[DFT-r2SCAN] SrAg5Ga2 in Immm: imaginary part of the interband dielectric function at 0.5 eV = 76, imaginary part of the interband dielectric function at 0.75 eV = 40, imaginary part of the interband dielectric function at 1 eV = 34, imaginary part of the interband dielectric function at 1.25 eV = 30, imaginary part of the interband dielectric function at 1.5 eV = 20, imaginary part of the interband dielectric function at 2 eV = 12